Computed values

Task: estimate the DFT (r2SCAN) result for AgF$_{2}$ (space group P4$_{1}$2$_{1}$2, No. 92).
Answer: maximal altermagnetic spin-splitting energy 0.20 eV, mean altermagnetic spin-splitting energy ⟨ΔE⟩ 0.064 eV and energy of the lowest non-altermagnetic order relative to the lowest altermagnetic order 1.7 meV per magnetic atom